Simulation summary

SrCa2Cu2 [Cmc21]; r²SCAN+rVV10; convex hull distance ΔE_hull: 22 meV/atom; E_coh per atom: 2.97 eV atom⁻¹; N(EF): 0.62 per eV per atom; bare Sommerfeld coefficient: 7.35 mJ/(mol K²); calculated density: 3.35 g/cm³
V6Mo3Ru [P21/m]; r2SCAN; convex hull distance ΔE_hull: 14 meV/atom; E_coh per atom: 5.33 eV atom⁻¹; N(EF): 0.61 per eV per atom; bare Sommerfeld coefficient: 14.5 mJ/(mol K²); calculated density: 8.32 g/cm³
ordered Ca3In1.5Al0.5 [No. 11]; r2SCAN; convex hull distance ΔE_hull: 52 meV/atom; E_coh per atom: 2.74 eV atom⁻¹; N(EF): 0.36 per eV per atom; bare Sommerfeld coefficient: 4.25 mJ/(mol K²); calculated density: 3.43 g/cm³
LaPdPtIn [No. 187]; r2SCAN; convex hull distance ΔE_hull: 13 meV/atom; E_coh per atom: 4.98 eV atom⁻¹; N(EF): 0.45 per eV per atom; bare Sommerfeld coefficient: 4.24 mJ/(mol K²); calculated density: 10.44 g/cm³; spin-orbit-corrected formation energy per atom: -0.934 eV atom⁻¹
La2ScAg [No. 44]; r2SCAN; convex hull distance ΔE_hull: 56 meV/atom; E_coh per atom: 3.78 eV atom⁻¹; N(EF): 1.23 per eV per atom; bare Sommerfeld coefficient: 11.60 mJ/(mol K²); calculated density: 6.14 g/cm³
Ir3Ge7 [No. 229]; r2SCAN; convex hull distance ΔE_hull: 10 meV/atom; E_coh per atom: 5.08 eV atom⁻¹; N(EF): 0.07 per eV per atom; bare Sommerfeld coefficient: 1.5 mJ/(mol K²); calculated density: 10.93 g/cm³; spin-orbit-corrected formation energy per atom: -0.216 eV atom⁻¹
YMgB14 [No. 74]; r2SCAN; convex hull distance ΔE_hull: 41 meV/atom; E_coh per atom: 6.03 eV atom⁻¹; N(EF): 0.11 per eV per atom; bare Sommerfeld coefficient: 4.2 mJ/(mol K²); calculated density: 3.39 g/cm³
Zr4Ti2Sn3C3 [No. 15]; r2SCAN; convex hull distance ΔE_hull: 24 meV/atom; E_coh per atom: 6.23 eV atom⁻¹; N(EF): 0.39 per eV per atom; bare Sommerfeld coefficient: 11.0 mJ/(mol K²); calculated density: 6.93 g/cm³; spin-orbit-corrected formation energy per atom: -0.830 eV atom⁻¹
SrRh2Sb [No. 166]; r2SCAN; convex hull distance ΔE_hull: 53 meV/atom; E_coh per atom: 4.41 eV atom⁻¹; N(EF): 0.50 per eV per atom; bare Sommerfeld coefficient: 4.72 mJ/(mol K²); calculated density: 7.45 g/cm³; spin-orbit-corrected formation energy per atom: -0.599 eV atom⁻¹
LiSnN [C2/m]; r²SCAN+rVV10; convex hull distance ΔE_hull: 49 meV/atom; E_coh per atom: 3.61 eV atom⁻¹; N(EF): 0.03 per eV per atom; bare Sommerfeld coefficient: 0.24 mJ/(mol K²); calculated density: 5.28 g/cm³; spin-orbit-corrected formation energy per atom: -0.309 eV atom⁻¹
La5Te5S2 [C2/m]; r²SCAN+rVV10; convex hull distance ΔE_hull: 41 meV/atom; E_coh per atom: 5.35 eV atom⁻¹; N(EF): 0.18 per eV per atom; bare Sommerfeld coefficient: 5.2 mJ/(mol K²); calculated density: 5.82 g/cm³; spin-orbit-corrected formation energy per atom: -2.031 eV atom⁻¹
ScHfRuGa [P4mm]; r2SCAN; convex hull distance ΔE_hull: 93 meV/atom; E_coh per atom: 5.56 eV atom⁻¹; N(EF): 0.29 per eV per atom; bare Sommerfeld coefficient: 2.68 mJ/(mol K²); calculated density: 9.33 g/cm³; spin-orbit-corrected formation energy per atom: -0.683 eV atom⁻¹
Cs2TlMnBr6 [No. 225]; r²SCAN+U+rVV10; convex hull distance ΔE_hull: 35 meV/atom; N(EF): 0.16 per eV per atom; bare Sommerfeld coefficient: 3.8 mJ/(mol K²); calculated density: 4.86 g/cm³; spin-orbit-corrected formation energy per atom: -1.422 eV atom⁻¹
CuZnGa2 [No. 11]; r2SCAN; convex hull distance ΔE_hull: 91 meV/atom; E_coh per atom: 2.75 eV atom⁻¹; N(EF): 0.24 per eV per atom; bare Sommerfeld coefficient: 2.32 mJ/(mol K²); calculated density: 7.28 g/cm³
LaYMn2Si2 [No. 99]; r2SCAN; convex hull distance ΔE_hull: 18 meV/atom; E_coh per atom: 4.60 eV atom⁻¹; N(EF): 0.53 per eV per atom; bare Sommerfeld coefficient: 7.56 mJ/(mol K²); calculated density: 5.25 g/cm³
Mo3RuBe8 [P3m1]; r2SCAN; convex hull distance ΔE_hull: 5 meV/atom; E_coh per atom: 4.82 eV atom⁻¹; N(EF): 0.30 per eV per atom; bare Sommerfeld coefficient: 8.5 mJ/(mol K²); calculated density: 6.33 g/cm³
Pd8Cu2Se [Immm]; r2SCAN; convex hull distance ΔE_hull: 59 meV/atom; E_coh per atom: 3.98 eV atom⁻¹; N(EF): 0.59 per eV per atom; bare Sommerfeld coefficient: 15.3 mJ/(mol K²); calculated density: 10.63 g/cm³
HfTi5Fe6 [No. 65]; r2SCAN; convex hull distance ΔE_hull: 33 meV/atom; E_coh per atom: 5.00 eV atom⁻¹; N(EF): 0.17 per eV per atom; bare Sommerfeld coefficient: 4.8 mJ/(mol K²); calculated density: 7.94 g/cm³; spin-orbit-corrected formation energy per atom: -0.193 eV atom⁻¹
La7ReBr12 [No. 148]; r²SCAN+rVV10; convex hull distance ΔE_hull: 29 meV/atom; E_coh per atom: 4.62 eV atom⁻¹; N(EF): 0.18 per eV per atom; bare Sommerfeld coefficient: 8.6 mJ/(mol K²); calculated density: 4.89 g/cm³; spin-orbit-corrected formation energy per atom: -1.843 eV atom⁻¹
CaLa5N6 [No. 12]; r2SCAN; convex hull distance ΔE_hull: 49 meV/atom; E_coh per atom: 5.58 eV atom⁻¹; N(EF): 0.23 per eV per atom; bare Sommerfeld coefficient: 6.4 mJ/(mol K²); calculated density: 6.26 g/cm³
Y6AuBi2 [No. 189]; r²SCAN+rVV10; convex hull distance ΔE_hull: 0.0 meV/atom; E_coh per atom: 4.65 eV atom⁻¹; N(EF): 0.57 per eV per atom; bare Sommerfeld coefficient: 12.06 mJ/(mol K²); calculated density: 7.41 g/cm³; spin-orbit-corrected formation energy per atom: -0.757 eV atom⁻¹
CuNi3Se6 [No. 146]; r2SCAN; convex hull distance ΔE_hull: 92 meV/atom; E_coh per atom: 3.54 eV atom⁻¹; N(EF): 0.50 per eV per atom; bare Sommerfeld coefficient: 11.7 mJ/(mol K²); calculated density: 6.70 g/cm³
Y3Rh3Ga [No. 63]; r2SCAN; convex hull distance ΔE_hull: 22 meV/atom; E_coh per atom: 5.39 eV atom⁻¹; N(EF): 0.55 per eV per atom; bare Sommerfeld coefficient: 9.03 mJ/(mol K²); calculated density: 7.51 g/cm³
Ba3Th2UN6 [No. 12]; r2SCAN; convex hull distance ΔE_hull: 0.0 meV/atom; E_coh per atom: 5.76 eV atom⁻¹; N(EF): 0.21 per eV per atom; bare Sommerfeld coefficient: 6.0 mJ/(mol K²); calculated density: 8.73 g/cm³; spin-orbit-corrected formation energy per atom: -1.427 eV atom⁻¹